Computed values

crystal, symmetry, theory, result
Cu3BrI2, Imm2, PET-OMAD-S (machine-learned potential), volume of the unit cell (12 atoms) 297.8 Å³
rhenium tetrafluoride (ReF4), #64, r2SCAN+rVV10, volume of the unit cell 247.8 Å³; number of formula units Z 4
indium (In), #191, DFT (LDA), volume of the unit cell (1 atom) 25.58 Å³
ScZrPtZn, #47, DFT (r2SCAN), volume of the unit cell 73.00 Å³; number of formula units Z 1